Simulation summary

chalcopyrite InAlAs2 (I-42d) was studied in r²SCANh, where its static dielectric constant equals 12.

ZnCdSn₃O₈ (zinc cadmium tin oxide) (Cm, No. 8) (+1.5% [010] uniaxial strain) was studied in DFT-r2SCAN, where its static dielectric constant equals 11.

Within r²SCAN and r²SCAN+rVV10, Bi₃O₂Se₃ (I4/mmm, No. 139) (remark: has imaginary modes) is found to have a static dielectric constant of 116.

As measured, Nd2Zr2O7 (Fd-3m) has a static permittivity of 23.4 (ceramic). Within DFT-r2SCAN, pyrochlore neodymium zirconate is found to have a static dielectric constant of 33.

Li₂TiN₂ (lithium titanium nitride) (P3̄m1, No. 164) was studied in DFT-r2SCAN, where its static dielectric constant equals 156.

Within DFT-r2SCAN, chalcopyrite MgSnP₂ (+3.6% [110] uniaxial strain) is found to have a static dielectric constant of 11.

KVCl6 (R-3) was studied in DFT-r2SCAN (remark: doubtful), where its static dielectric constant equals 15.

Within DFT-PBEsol, LaZr₂NbO₈ (lanthanum zirconium niobium oxide) (I4̄, No. 82) is found to have a static dielectric constant of 35.

ordered Cs₀.₅Rb₀.₅H₂N (Pm, No. 6) (under biaxial strain of -1.5% in the (001) plane) was studied in DFT-r2SCAN, where its static dielectric constant equals 16.

In the lab, Dy2O3 (bixbyite, Ia-3) shows a static permittivity of 11 (approximate value). monoclinic dysprosia (C2/m, No. 12) was studied in DFT-r2SCAN, where its static dielectric constant equals 21.

Within DFT-r2SCAN, AgInGeTeS₃ (P1, No. 1) is found to have a static dielectric constant of 10.

Within DFT-r2SCAN, AgO (P21/c) is found to have a static dielectric constant of 24.

SnV₃O₈ (tin vanadium oxide) (P1, No. 1) was studied in PBEsol+U, where its static dielectric constant equals 26.

Within r²SCAN and r²SCAN+rVV10, ordered Sr₀.₇₅Ca₀.₂₅Se (P4/mmm, No. 123) is found to have a static dielectric constant of 11.

Within r²SCAN and r²SCAN+rVV10, rucklidgeite (PbBi₂Te₄) is found to have a static dielectric constant of 88.

Within DFT-r2SCAN, Sr₄Sb₂O (I4mm, No. 107) (+2% [001] uniaxial strain) is found to have a static dielectric constant of 19.

YTl₂BiSe₃S (Pm, No. 6) was studied in DFT-PBEsol (remark: doubtful), where its static dielectric constant equals 43.

Within r²SCAN and r²SCAN+rVV10, Ag₂HgGeTe₂S₂ (C2, No. 5) is found to have a static dielectric constant of 16.

Experiment gives LaNbO4 (C2/c) a static permittivity of 20 (ceramic, at microwave frequency). Within PBE+D3, fergusonite lanthanum niobate is found to have a static dielectric constant of 25.

GaAl₅N₅P (R3, No. 146) was studied in DFT-PBEsol, where its static dielectric constant equals 11.

CaLa₂TiO₆ (calcium lanthanum titanium oxide) (R3, No. 146) (cell parameters taken from CaLa₂HfO₆) was studied in DFT-r2SCAN, where its static dielectric constant equals 31.

Cs₂S₂O₃·H₂O (C2/m, No. 12) was studied in DFT-r2SCAN, where its static dielectric constant equals 6.

sodium tellurite (P2₁/c, No. 14) was studied in DFT-r2SCAN, where its static dielectric constant equals 8.

Zr₃Ni₄Sb₂As₂ (I4̄2m, No. 121) was studied in DFT-r2SCAN, where its static dielectric constant equals 22.

Ga4As3P (P-43m) was studied in DFT-r2SCAN, where its static dielectric constant equals 13.

In experiments on Ti0.5Si0.5O2 (alloy), the static permittivity is 23 (sol-gel film calcined at 600 C, 0.5 kHz to 13 MHz, approximate). Within DFT-PBEsol, titanium orthosilicate (Pmmm, No. 47) (-3% biaxial (001) strain at constant perpendicular cell length) (remark: doubtful) is found to have a static dielectric constant of 51.

CsIrSe₂ (cesium iridium selenide) (R3̄m, No. 166) (cell parameters taken from CsIrS₂) was studied in DFT-PBEsol, where its static dielectric constant equals 13.

Within DFT-r2SCAN, RhSi₃P₂ (P1, No. 1) is found to have a static dielectric constant of 20.

Within r²SCAN and r²SCAN+rVV10, Cu2WS4 (P-42m) is found to have a static dielectric constant of 6.

Ba₂SrZn₃O₆ (barium strontium zinc oxide) (C2, No. 5) was studied in DFT-r2SCAN, where its static dielectric constant equals 13.

Within DFT-r2SCAN, La₂ZrO₅ (lanthanum zirconium oxide) (Pnma, No. 62) is found to have a static dielectric constant of 25.

Within r²SCAN+U and HSE06, Y3MnO7 (C2221) is found to have a static dielectric constant of 18.